PBEsol predicts that tetragonal Mo2RhAl in P4/mmm has a cell volume V (4 atoms) of 58.16 Å³ and a volume per atom of 14.54 Å³.
PET-OMat-S (machine-learned potential) predicts that Ti4Mo3 in C2/m has a volume of the unit cell of 226.5 Å³ and a number of atoms in the cell of 14.
r²SCAN+rVV10 predicts that CaInAlTe4 in I-4 has a volume of the unit cell (Z = 2) of 495.2 Å³.
r²SCAN gives monoclinic KIn5S7 in P21/m a unit cell volume (Z = 2) of 613.9 Å³ and a volume per atom of 23.61 Å³.
r²SCAN gives orthorhombic Ca3Ag6Sn5Si in Fmm2 a volume of the unit cell of 1418 Å³ and a number of atoms in the cell of 60.
CHGNet 0.3.0 (machine-learned potential) gives cubic zirconium monocarbide a unit-cell volume (Z = 4) of 105.2 Å³.
optB88-vdW gives CaC2-type barium dioxide a unit cell volume of 101.4 Å³ and a number of formula units Z of 2.
HSE06 gives rhombohedral NaLiPbGeCl6 in R3 a unit cell volume (hexagonal axes, Z = 3) of 861.3 Å³ and a volume per atom of 28.71 Å³.